Within DFT (r2SCAN), LiAgP₂ (Cc) is found to have an electron effective mass for density of states calculations of 0.96 m_0, an effective density of states at the conduction band edge at 300 K of 2.4e+19 per cm³, an energy separation between the two lowest conduction bands of 0.96 eV, a hole mass of 0.66 m_0, a density of states effective mass of holes of 1.6 m_0 and a N_v at 300 K of 5e+19 per cm³.

C₁₁H₁₅N₅OS₂ (P1̄) was studied in r2SCAN+rVV10, where its electron effective mass for density of states calculations equals 12 m_0, its effective density of states at the conduction band edge at 300 K equals 1.1e+21 per cm³, its energy separation between the two lowest conduction bands equals 0.10 eV, its density of states effective mass of holes equals 17 m_0, its N_v at 300 K equals 1.8e+21 per cm³ and its splitting of the top two valence bands equals 0.00 eV.

Ag₂SeBr₈ (P1̄) was studied in r2SCAN+rVV10, where its electron effective mass for density of states calculations equals 1.2 m_0, its effective density of states at the conduction band edge at 300 K equals 3.3e+19 per cm³, its energy separation between the two lowest conduction bands equals 0.59 eV, its hole mass equals 1.7 m_0, its density of states effective mass of holes equals 2.0 m_0 and its N_v at 300 K equals 7.2e+19 per cm³.

Co2Fe3V(PO4)6 (P1) was studied in r2SCAN+U, where its electron effective mass for density of states calculations equals 22 m_0, its effective density of states at the conduction band edge at 300 K equals 2.6e+21 per cm³, its CB1–CB2 separation within the CBM spin channel equals 0.13 eV, its energy separation to the opposite-spin conduction band minimum equals 0.00 eV, its hole mass equals 10 m_0 and its density of states effective mass of holes equals 5.2 m_0.